Within DFT-r2SCAN, K<sub>2</sub>NbSbO<sub>6</sub> (Fm-3m) is found to have a unit cell volume (Z = 4) of 503.6 Å³.
Within rev-vdW-DF2, AlBN<sub>2</sub> (Cm) is found to have a unit cell volume (Z = 2) of 72.76 Å³.
KHg<sub>2</sub>PSe<sub>4</sub> (I222) was studied in SevenNet-l3i5 (machine-learned potential) (remark: doubtful: it relaxed to a cell whose proportions differ from the given one's by over 8%), where its unit cell volume equals 486.6 Å³ and its number of atoms in the cell equals 16.
Within DFT-PBEsol, Ba<sub>3</sub>SrNb<sub>2</sub>O<sub>9</sub> (P-3m1) is found to have a unit cell volume (15 atoms) of 232.7 Å³ and a volume per atom of 15.51 Å³.
Within r²SCAN+rVV10, Ti<sub>3</sub>Ge (I-4) is found to have a unit cell volume of 530.6 Å³, a number of formula units Z of 8 and a volume per atom of 16.58 Å³.
Within DFT (LDA), Hf<sub>3</sub>Cu<sub>4</sub>Ge<sub>2</sub> (P-62m) is found to have a unit cell volume of 132.7 Å³ and a number of atoms in the cell of 9.
NaPbSbTe<sub>3</sub> (Cm) was studied in r²SCAN+rVV10, where its unit cell volume equals 387.7 Å³, its number of atoms in the cell equals 12 and its volume per atom equals 32.31 Å³.
CeCu2Si2 (No. 139) was studied in r²SCANh, where its unit cell volume equals 165.6 Å³ and its number of atoms in the cell equals 10.
Within DFT-r2SCAN, Te<sub>2</sub>SO<sub>7</sub> (Pmn2<sub>1</sub>) is found to have a unit cell volume (20 atoms) of 296.0 Å³ and a volume per atom of 14.80 Å³.
WSTe (R3m) was studied in r²SCAN+D3(BJ), where its unit cell volume (hexagonal axes) equals 192.4 Å³ and its number of formula units Z equals 3.
Within DFT-r2SCAN, Ca<sub>2</sub>MgMoO<sub>6</sub> (P2<sub>1</sub>/c) is found to have a unit cell volume of 229.8 Å³, a number of atoms in the cell of 20 and a volume per atom of 11.49 Å³.
Within r²SCAN+rVV10, Ba<sub>3</sub>AlAs<sub>3</sub> (Cmce) is found to have a unit cell volume of 1815 Å³, a number of formula units Z of 8 and a volume per atom of 32.41 Å³.